| Compound | Symmetry | Functional | Electronic DOS at the Fermi energy [per eV per atom] |
|---|---|---|---|
| Sr3Mg3Sn8 | No. 71 | r2SCAN | 0.40 |
| ZrNiAl2 | No. 63 | r2SCAN | 0.36 |
| SrNi | No. 63 | r2SCAN | 0.55 |
| W4MoCr | No. 123 | r2SCAN | 0.50 |
| Ca4Ni3C4N | No. 12 | r2SCAN | 0.30 |
| YRuGa2 | No. 62 | r2SCAN | 0.34 |
| La2NiRhBi4 | No. 115 | r²SCAN+rVV10 | 0.73 |
| Ag6Au3Sn | No. 11 | r2SCAN | 0.28 |
| Fe3V5O16 | No. 3 | r²SCAN+U | 0.011 |
| MgPt4Zn8 | I4/mmm | r2SCAN | 0.31 |
| Ni12Pt3Zn | No. 123 | r2SCAN | 1.02 |
| ZrTi3As2 | No. 107 | r2SCAN | 0.51 |